DFT results

According to r2SCAN meta-GGA, the (110) surface of Sr (strontium) [Fm-3m, cubic] (Sr-terminated, with Sr beneath) has a surface relaxation Δz of the outer Sr atoms (relative to the slab center, outward positive) of -0.08 Å.
At the r2SCAN meta-GGA level, ZrBe2 [P6/mmm, hexagonal] shows a first-neighbor distance r(Be–Be) of 2.20 Å and a Zr–Be nearest-neighbor distance of 2.74 Å.
At the r2SCAN meta-GGA level, Cs4Pa3UO12 [Im-3m] shows an absolute value of the spin moment μS at the U site (SOC included) of 0.86 μ_B and a total spin magnetization with SOC of 0.94 μB per formula unit.
According to r2SCAN+rVV10, a tetragonal LiOH(001)/rock-salt NaH(100) stack has a work of separation W_sep of 0.471 J/m², a minimum distance across the interface d_min of 1.56 Å and a dipole-induced potential shift at the interface of -0.890 eV.
At the r2SCAN meta-GGA level, Y5CuIn4 [P4/mmm, tetragonal] shows an Y–Cu nearest-neighbor distance of 3.01 Å and an Y–In nearest-neighbor distance of 3.27 Å.
At the r2SCAN meta-GGA level, the (11-20) surface of CuInSn [R-3m, rhombohedral] (8.9 Å thick film) shows an average nearest-neighbor distance of 2.680 Å, a film thickness (nucleus to nucleus) of 6.889 Å and a minimum atomic pair distance r_min of 2.607 Å.
According to r2SCAN+rVV10, GeTeBr [C2/m, monoclinic] has a VB1–VB2 splitting of 0.29 eV.
According to r2SCAN+U, FeAsO4 (ferric arsenate) [Imma, orthorhombic] has a magnetic moment per atom of 0.00 Bohr magnetons per atom.
According to r2SCAN+rVV10, C10H14N2O6 [C2, monoclinic] has a hull distance of 217 meV atom⁻¹, an E_coh of 4.70 eV/atom and a ρ_calc of 1.62 g cm⁻³.
According to r2SCAN meta-GGA, MgZrAu2Zn2 [P-3m1] has a bulk resistivity times mean free path along the axis where the product is largest of 12.4 ×10⁻¹⁶ Ω m².
According to r2SCAN+rVV10 shifted to the HSE06 gap, K3Bi2NpS6 [C2/m, monoclinic] has a long-wavelength index of refraction of 2.46, a high-frequency dielectric constant ε∞ of 6.03, an index of refraction at 589 nm of 2.63, a Δn(λ → ∞) of 0.183, a Δn(589 nm) of 0.241 and a photon energy at which the direct absorption coefficient reaches 1 μm⁻¹ of 2.62 eV.
According to r2SCAN+rVV10, RbTlS [P3m1, trigonal] has an electron DOS effective mass of 0.30 m₀, an effective density of states in the conduction band at 300 K of 4.2e+18 cm⁻³, a splitting between the lowest and second-lowest conduction bands of 2.88 eV, a hole mass of 1.3 m₀, a mh* (DOS) of 3.7 m₀ and a 300 K effective density of valence-band states NV of 1.8e+20 cm⁻³.
According to r2SCAN+rVV10 shifted to the HSE06 gap, Cs2PtSe2 [Immm, orthorhombic] has a refractive index along the a axis at 589 nm of 2.97, a b-axis refractive index at 589 nm of 2.53 and a refractive index n in the crystallographic c direction at λ = 589 nm of 2.19.
At the r2SCAN meta-GGA level, the (001) surface of Mn5Co6Ga [Cmmm, orthorhombic] (Mn2Ga-terminated, with 3 Co beneath) shows an electron work function of 3.91 eV.
At the HSE06+D3 level, CdGeS2 [R-3m, rhombohedral] shows a magnetic moment per atom of 0.00 Bohr magnetons per atom.
At the r2SCAN meta-GGA level, Nb3B4 [Immm, orthorhombic] (biaxially strained by +1.6% in the (010) plane) shows an average DOS within approximately ±0.2 eV of the Fermi level of 0.279 states/eV per atom, an energy difference ΔE with respect to the unstrained lattice of 9.378 meV atom⁻¹ and a mean in-plane stress (negative in compression) of 8.985 GPa.